First-principles data

HSE06 hybrid DFT predicts that orthorhombic AlHg2CuSe2S2 (#42) has a heat of formation of -0.56 eV per atom.
r2SCAN meta-GGA gives hexagonal AlN (#194) a calculated density of 4.05 g/cm³, an energy relative to competing phases of 341 meV/atom and a cohesive energy of the solid of 5.48 eV per atom. As measured, AlN (P63mc) has a cohesive energy of 267.8 kcal/mol. As measured, AlN (wurtzite, P63mc) has a density of 3.26 g/cm³ (300 K).
r2SCAN+U shifted to the HSE06 gap predicts that FeP4O11 (P-1) has a direct-transition absorption onset at α = 1 × 10⁴ cm⁻¹ of 5.91 eV, a calculated optical absorption onset relative to E_g of 1.96 eV, a direct-transition absorption onset at α = 10 × 10⁴ cm⁻¹ of 7.57 eV, an optical absorption coefficient for vertical transitions at a wavelength of 589 nm of 0.00 per μm and an ideal PCE at 0.5 μm absorber thickness (direct transitions only) of 0.0 %.
r2SCAN meta-GGA predicts that orthorhombic Pd3Mg2Sc3 (#71) has an average net Bader charge per Sc atom of 1.54 e, an average net Bader charge per Mg atom of 0.60 e and an average net Bader charge per Pd atom of -1.93 e.
r2SCAN meta-GGA gives monoclinic WTaTi3 (#12) a Ti 3d contribution to N(E_F) in states per eV per Ti atom of 1.27, a Ta 5d contribution to N(E_F) in states per eV per Ta atom of 0.80 and a W 5d contribution to N(E_F) in states per eV per W atom of 0.53.
HSE06 hybrid DFT predicts that In4AlAs5 (Cm) has a calculated density of 5.262 g/cm³, a mean NN distance of 2.567 angstrom, an a of 14.09 angstrom, a unit-cell edge length b of 4.252 angstrom, a unit-cell parameter c of 10.41 angstrom and a lattice angle β of the conventional cell of 119.5 degrees.
r2SCAN with HSE06 band edges predicts that F_O in orthorhombic SrTeO4 (#60) (Wyckoff position 8d at (0.21, 0.33, 0.13)) has a (+1/-1) CTL above the VBM of 2.91 eV and a (+1/-1) CTL below the CBM of 1.41 eV.
r2SCAN meta-GGA gives a dilute Mn solute in Pt (remark: it replaces Pt) an impurity solution energy relative to its pure element of -2.09 eV, an enthalpy of dissolution per solute atom at saturation of 0.08 eV, a solute misfit volume of -1.0 Å³ per solute atom and an impurity moment μ_imp of 4.1 μ_B.
r2SCAN meta-GGA predicts that CaMg8Ni4 (I4/mmm) has a Ca 3d contribution to N(E_F) in states per eV per Ca atom of 0.67 and a Ni 3d contribution to N(E_F) in states per eV per Ni atom of 0.44.
r2SCAN meta-GGA gives NaGaO2 (Pna21) (at 300 K) an a-axis lattice thermal conductivity of 8.0 W m⁻¹ K⁻¹, a lattice thermal conductivity along the b axis of 10 W m⁻¹ K⁻¹ and a lattice part of the thermal conductivity along c of 9.8 W m⁻¹ K⁻¹.
HSE06 + spin-orbit coupling gives monoclinic Hg3SeS2 (#9) a minimum electron effective mass m*_e,min over all directions of 0.028 m_e, a largest principal electron effective mass of 0.031 m_e, a m_e* (DOS) of 0.024 m_e, a CB effective density of states at 300 K of 9.1e+16 cm^-3, a hole effective mass of 0.76 m_e and a hole effective mass along the lightest direction of 0.62 m_e.
r2SCAN+rVV10 predicts that monoclinic Sn2NpNa3Te6 (#12) has a DOS at E_F with SOC of 0.33 per eV per atom.
Boltzmann equation in PET-MAD, on a structure that the potential relaxed and DFT didn't predicts that tetragonal AlGaAuAgTe4 (#82) (temperature: 300) has a mean ratio of phonon linewidth to phonon frequency at 300 K from the Boltzmann equation with MLIP force constants of 15.70 %.
r2SCAN meta-GGA predicts that orthorhombic NpCa2O4 (#55) has a separation of the two highest valence bands in the VBM spin channel of 0.00 eV.
r2SCAN shifted to the HSE06 gap gives Cs2CO3 (Pnma) an a-axis refractive index at 589 nm of 1.56, a real part of the refractive index for E ∥ b at 589 nm of 1.64 and a refractive index along the c axis at 589 nm of 1.63.
r2SCAN+D3(BJ) predicts that Hf2ZrNbS8 (P3m1) (at 2 GPa) has a density of states within about 0.4 eV of the Fermi energy of 0.216 states/eV per atom.
r2SCAN+rVV10 shifted to the HSE06 gap predicts that monoclinic C8H2O4Cl4 (#14) has a direct-transition absorption onset at α = 1 × 10⁴ cm⁻¹ of 4.27 eV, a calculated optical absorption onset relative to E_g of 0.13 eV, a direct-transition absorption onset at α = 10 × 10⁴ cm⁻¹ of 4.27 eV, an optical absorption coefficient for vertical transitions at a wavelength of 589 nm of 0.00 per μm and an ideal PCE at 0.5 μm absorber thickness (direct transitions only) of 0.0 %.
HSE06 with r2SCAN's spin-orbit shift gives the SiH/ZrSSe vdW heterojunction (remark: unreliable, as it has next to no gap) a calculated bandgap of ZrSSe of 1.38 eV and a calculated bandgap of SiH of 2.91 eV.
r2SCAN meta-GGA predicts that rhombohedral ZnCuRhBa (#160) has a Zn quadrupolar coupling constant C_Q (absolute value) of 26.4 MHz and a highest pure quadrupole resonance frequency of zinc of 7.91 MHz.
HSE06 hybrid DFT predicts that trigonal Cr2MnO8 (#147) has a calculated minimum direct band gap of 2.91 eV.
r2SCAN meta-GGA gives tetragonal SnZnP2 (#115) a G-modulus of 44 GPa and an elastic modulus (E) of 110 GPa.
r2SCAN meta-GGA gives cubic GaZnMgSc (#216) a cell volume per atom of 17.8 Å³ per atom.
HSE06 hybrid DFT predicts that triclinic C18H17BrO4 (#2) has a calculated minimum direct band gap of 2.89 eV and a calculated band gap including spin-orbit coupling of 2.81 eV.
r2SCAN meta-GGA predicts that tetragonal GaAu2AgSr (#119) has a reflectance (λ = 450 nm) of 63 %, a reflectance (λ = 550 nm) of 70 %, a reflectance (λ = 633 nm) of 74 % and a reflectance (λ = 650 nm) of 74 %.